{"compound": "TaNbAuZn", "space_group": "Cmm2", "method": "r2SCAN", "partial DOS of Ta 5d states at EF per eV and Ta atom": 0.73, "partial DOS of Nb 4d states at EF per eV and Nb atom": 0.69, "partial DOS of Au 5d states at EF per eV and Au atom": 0.10, "partial DOS of Zn 3d states at EF per eV and Zn atom": 0.013}
{"compound": "Sc2Cr4In3C3 (scandium chromium indium carbide)", "space_group": "C2/c", "method": "r2SCAN", "partial DOS of Sc 3d states at EF per eV and Sc atom": 0.21, "partial DOS of Cr 3d states at EF per eV and Cr atom": 0.47, "partial DOS of In 5s states at EF per eV and In atom": 0.041, "partial DOS of In 5p states at EF per eV and In atom": 0.19, "partial DOS of C 2p states at EF per eV and C atom": 0.098}
{"compound": "Y-Sc-Mg compound Y3ScMg6", "space_group": "P21/m", "method": "r2SCAN", "partial DOS of Y 4d states at EF per eV and Y atom": 1.27, "partial DOS of Sc 3d states at EF per eV and Sc atom": 1.56}
{"compound": "Sr2Rh3Ge2 (strontium rhodium germanide)", "space_group": "Pmma", "method": "r2SCAN", "partial DOS of Sr 4d states at EF per eV and Sr atom": 0.29, "partial DOS of Rh 4d states at EF per eV and Rh atom": 0.49, "partial DOS of Ge 4s states at EF per eV and Ge atom": 0.037, "partial DOS of Ge 4p states at EF per eV and Ge atom": 0.51}
{"compound": "Sr-Mg-In compound SrMgIn2", "space_group": "P4/mmm", "method": "r2SCAN", "partial DOS of Sr 4d states at EF per eV and Sr atom": 0.27, "partial DOS of In 5s states at EF per eV and In atom": 0.052, "partial DOS of In 5p states at EF per eV and In atom": 0.37}
{"compound": "Y-Au-Ga compound Y2AuGa", "space_group": "P21/m", "method": "r2SCAN", "partial DOS of Y 4d states at EF per eV and Y atom": 0.47, "partial DOS of Au 5d states at EF per eV and Au atom": 0.051, "partial DOS of Ga 4s states at EF per eV and Ga atom": 0.012, "partial DOS of Ga 4p states at EF per eV and Ga atom": 0.28}
{"compound": "Sc6SnP2Se3", "space_group": "C2/m", "method": "r2SCAN", "partial DOS of Sc 3d states at EF per eV and Sc atom": 0.62, "partial DOS of Sn 5s states at EF per eV and Sn atom": 0.004, "partial DOS of Sn 5p states at EF per eV and Sn atom": 0.25, "partial DOS of P 3p states at EF per eV and P atom": 0.049, "partial DOS of Se 4p states at EF per eV and Se atom": 0.070}
{"compound": "Sn2PTe", "space_group": "R-3m", "method": "r2SCAN+rVV10", "partial DOS of Sn 5s states at EF per eV and Sn atom": 0.22, "partial DOS of Sn 5p states at EF per eV and Sn atom": 0.22, "partial DOS of P 3p states at EF per eV and P atom": 0.50, "partial DOS of Te 5s states at EF per eV and Te atom": 0.016, "partial DOS of Te 5p states at EF per eV and Te atom": 0.52}
{"compound": "Zr2Rh5Ge (zirconium rhodium germanide)", "space_group": "Pbam", "method": "r2SCAN", "partial DOS of Zr 4d states at EF per eV and Zr atom": 0.14, "partial DOS of Rh 4d states at EF per eV and Rh atom": 0.57, "partial DOS of Ge 4s states at EF per eV and Ge atom": 0.023, "partial DOS of Ge 4p states at EF per eV and Ge atom": 0.15}
{"compound": "Hf-Zr-Mo compound Hf2ZrMo", "space_group": "P4/mmm", "method": "r2SCAN", "partial DOS of Hf 5d states at EF per eV and Hf atom": 0.93, "partial DOS of Zr 4d states at EF per eV and Zr atom": 1.77, "partial DOS of Mo 4d states at EF per eV and Mo atom": 1.57}
{"compound": "Ir-Zn compound Ir3Zn2", "space_group": "R-3m", "method": "r2SCAN", "partial DOS of Ir 5d states at EF per eV and Ir atom": 0.62, "partial DOS of Zn 3d states at EF per eV and Zn atom": 0.013}
{"compound": "Sc5NpN6", "space_group": "C2/m", "method": "r2SCAN", "partial DOS of Sc 3d states at EF per eV and Sc atom": 0.25, "partial DOS of Np 6d states at EF per eV and Np atom": 0.16, "partial DOS of Np 5f states at EF per eV and Np atom": 0.51, "partial DOS of N 2p states at EF per eV and N atom": 0.031}
{"compound": "YMn2Si2C", "space_group": "P4/mmm", "method": "r2SCAN", "partial DOS of Y 4d states at EF per eV and Y atom": 0.32, "partial DOS of Mn 3d states at EF per eV and Mn atom": 0.49, "partial DOS of Si 3p states at EF per eV and Si atom": 0.15, "partial DOS of C 2p states at EF per eV and C atom": 0.19}
{"compound": "Sr-Mg-In-Ga compound SrMgIn2Ga", "space_group": "I-4m2", "method": "r2SCAN", "partial DOS of Sr 4d states at EF per eV and Sr atom": 0.28, "partial DOS of In 5s states at EF per eV and In atom": 0.024, "partial DOS of In 5p states at EF per eV and In atom": 0.28, "partial DOS of Ga 4s states at EF per eV and Ga atom": 0.057, "partial DOS of Ga 4p states at EF per eV and Ga atom": 0.14}
{"compound": "Y2Sc2BiP (yttrium scandium bismuth phosphide)", "space_group": "I4mm", "method": "r2SCAN", "partial DOS of Y 4d states at EF per eV and Y atom": 0.73, "partial DOS of Sc 3d states at EF per eV and Sc atom": 0.80, "partial DOS of Bi 6s states at EF per eV and Bi atom": 0.005, "partial DOS of Bi 6p states at EF per eV and Bi atom": 0.042, "partial DOS of P 3p states at EF per eV and P atom": 0.071}
{"compound": "Pd-Cu-Zn compound PdCu2Zn4", "space_group": "I4/mmm", "method": "r2SCAN", "partial DOS of Pd 4d states at EF per eV and Pd atom": 0.18, "partial DOS of Cu 3d states at EF per eV and Cu atom": 0.069, "partial DOS of Zn 3d states at EF per eV and Zn atom": 0.006}
{"compound": "Ba-Ni-Sn compound BaNi5Sn2", "space_group": "Immm", "method": "r2SCAN", "partial DOS of Ba 5d states at EF per eV and Ba atom": 0.53, "partial DOS of Ni 3d states at EF per eV and Ni atom": 0.99, "partial DOS of Sn 5s states at EF per eV and Sn atom": 0.057, "partial DOS of Sn 5p states at EF per eV and Sn atom": 0.60}
{"compound": "Pt-Ag compound Pt3Ag4", "space_group": "C2/m", "method": "r2SCAN", "partial DOS of Pt 5d states at EF per eV and Pt atom": 0.64, "partial DOS of Ag 4d states at EF per eV and Ag atom": 0.052}
{"compound": "Co-Ni-Ga compound CoNiGa2", "space_group": "P4/mmm", "method": "r2SCAN", "partial DOS of Co 3d states at EF per eV and Co atom": 0.49, "partial DOS of Ni 3d states at EF per eV and Ni atom": 0.43, "partial DOS of Ga 4s states at EF per eV and Ga atom": 0.027, "partial DOS of Ga 4p states at EF per eV and Ga atom": 0.17}
{"compound": "CaZr2Zn3", "space_group": "P4/mmm", "method": "r2SCAN", "partial DOS of Ca 3d states at EF per eV and Ca atom": 0.40, "partial DOS of Zr 4d states at EF per eV and Zr atom": 0.55, "partial DOS of Zn 3d states at EF per eV and Zn atom": 0.008}
{"compound": "Ti2NiC (titanium nickel carbide)", "space_group": "Cmcm", "method": "r2SCAN", "partial DOS of Ti 3d states at EF per eV and Ti atom": 0.54, "partial DOS of Ni 3d states at EF per eV and Ni atom": 0.29, "partial DOS of C 2p states at EF per eV and C atom": 0.090}
{"compound": "Nb-V-Fe compound Nb2V3Fe", "space_group": "P63/mmc", "method": "r2SCAN", "partial DOS of Nb 4d states at EF per eV and Nb atom": 0.57, "partial DOS of V 3d states at EF per eV and V atom": 0.73, "partial DOS of Fe 3d states at EF per eV and Fe atom": 0.64}
{"compound": "Y-Sc-Sn compound Y2ScSn2", "space_group": "P4/mbm", "method": "r2SCAN", "partial DOS of Y 4d states at EF per eV and Y atom": 0.77, "partial DOS of Sc 3d states at EF per eV and Sc atom": 1.35, "partial DOS of Sn 5s states at EF per eV and Sn atom": 0.019, "partial DOS of Sn 5p states at EF per eV and Sn atom": 0.30}
{"compound": "ScZrCSe", "space_group": "P-6m2", "method": "r2SCAN", "partial DOS of Sc 3d states at EF per eV and Sc atom": 0.61, "partial DOS of Zr 4d states at EF per eV and Zr atom": 1.04, "partial DOS of C 2p states at EF per eV and C atom": 0.12, "partial DOS of Se 4p states at EF per eV and Se atom": 0.077}
{"compound": "Sr3Si5 (strontium silicide)", "space_group": "Fdd2", "method": "r2SCAN", "partial DOS of Sr 4d states at EF per eV and Sr atom": 0.15, "partial DOS of Si 3p states at EF per eV and Si atom": 0.18}
{"compound": "Cs7Au4F (cesium gold fluoride)", "space_group": "C2/m", "method": "r2SCAN", "partial DOS of Au 5d states at EF per eV and Au atom": 0.005, "partial DOS of F 2p states at EF per eV and F atom": 0.014}
{"compound": "Sr-Pt-In compound Sr3PtIn3", "space_group": "C2/m", "method": "r2SCAN", "partial DOS of Sr 4d states at EF per eV and Sr atom": 0.46, "partial DOS of Pt 5d states at EF per eV and Pt atom": 0.22, "partial DOS of In 5s states at EF per eV and In atom": 0.040, "partial DOS of In 5p states at EF per eV and In atom": 0.68}
{"compound": "Ba-Pt-Zn-Ga compound BaPtZn2Ga", "space_group": "Imm2", "method": "r2SCAN", "partial DOS of Ba 5d states at EF per eV and Ba atom": 0.54, "partial DOS of Pt 5d states at EF per eV and Pt atom": 0.21, "partial DOS of Zn 3d states at EF per eV and Zn atom": 0.008, "partial DOS of Ga 4s states at EF per eV and Ga atom": 0.052, "partial DOS of Ga 4p states at EF per eV and Ga atom": 0.69}
{"compound": "cerium metal (Ce)", "space_group": "Cmcm", "method": "r2SCAN", "partial DOS of Ce 5d states at EF per eV and Ce atom": 0.51, "partial DOS of Ce 4f states at EF per eV and Ce atom": 1.45}
{"compound": "Ba-Pd-Sn-Bi compound BaPd2SnBi", "space_group": "P21/m", "method": "r2SCAN+rVV10", "partial DOS of Ba 5d states at EF per eV and Ba atom": 0.29, "partial DOS of Pd 4d states at EF per eV and Pd atom": 0.25, "partial DOS of Sn 5s states at EF per eV and Sn atom": 0.050, "partial DOS of Sn 5p states at EF per eV and Sn atom": 0.50, "partial DOS of Bi 6s states at EF per eV and Bi atom": 0.052, "partial DOS of Bi 6p states at EF per eV and Bi atom": 0.50}
{"compound": "Ba-Ag-Zn compound Ba5Ag2Zn5", "space_group": "C2/m", "method": "r2SCAN", "partial DOS of Ba 5d states at EF per eV and Ba atom": 0.97, "partial DOS of Ag 4d states at EF per eV and Ag atom": 0.030, "partial DOS of Zn 3d states at EF per eV and Zn atom": 0.004}
{"compound": "Pd7P3", "space_group": "R-3", "method": "r2SCAN", "partial DOS of Pd 4d states at EF per eV and Pd atom": 0.25, "partial DOS of P 3p states at EF per eV and P atom": 0.40}